DFT results

HgReF6 [P-1] by r2SCAN+rVV10 → net magnetization 0.12 Bohr magnetons per atom
LaAg16Ga8Al7Se32 [P-4] by HSEsol → net magnetization 0.00 Bohr magnetons per atom
Ti6Ni5Pt [P-1] by r2SCAN → net magnetization 0.00 Bohr magnetons per atom
TbNi2P2 [I4/mmm] by r2SCAN (remark: 4f moments left out) → net magnetization 0.00 Bohr magnetons per atom
Co2Ni3Pt3Al4 [Pm] by r2SCAN → net magnetization 0.34 Bohr magnetons per atom
InNb₈P₄Se₈ [P-6m2, No. 187] by r2SCAN+rVV10 → net magnetization 0.00 Bohr magnetons per atom
Ba₆Ga₂N₆HI [Pm, No. 6] by r2SCAN → net magnetization 0.00 Bohr magnetons per atom
Ru₂Co₃, slab model of the (100) surface, approx. thickness: 11 Å, orientation: {211} (parent cubic basis), substitution: Cu for outermost Ru by HISS → net magnetization 1.60 Bohr magnetons per atom